Computed values

CeLa₂K₃O₆ (space group C2/m, #12) / DFT-HSE06 / largest magnitude of the magnetisation integrated over one Ce-centred atomic sphere: 0.93 Bohr magnetons
GaN(0001) contacted by Pt₂Sn₃ / DFT-r2SCAN / interfacial energy per unit area (γ_int): 1.52 J/m^2
CaB₄O₇ (space group Pmn2₁, #31), Cl dopant on an O site (ClO), Wyck. 2a, frac. coords. 0 0.78 0.6 / r²SCAN with HSE06 band edges (remark: further charges may be stable) / charge-state transition level (+1/−1) referenced to the VBM: 5.58 eV / charge-state transition level (+1/−1) under the CBM: 3.01 eV
Mo4Co2C (space group Fd-3m) / DFT-r2SCAN / largest atom-resolved magnetic moment: 1.04 Bohr magnetons / magnetisation μ_0M: 0.24 T / modulus of the electron spin polarization P(E_F): 35 % / energy gain of the FM state over the most stable alternative spin configuration: 23 meV per magnetic atom
PdV (space group Pmma, #51), under uniaxial strain of -0.75% in the [100] direction / HSE12 / lowest optical phonon frequency at Γ (imaginary shown as negative): -341.5 cm-1
LuGeNO₂ (space group Imma, #74) / DFT-PBEsol / ΔH_f: -1.82 eV/atom
HfMn6Sn6 (space group P6/mmm) / DFT-r2SCAN / electronic DOS at the Fermi energy: 0.77 per eV per atom
Rh₃Ti₂Hf (space group P4/mmm, #123) / DFT-r2SCAN / average interband ε₂ between 800 and 2500 nm: 40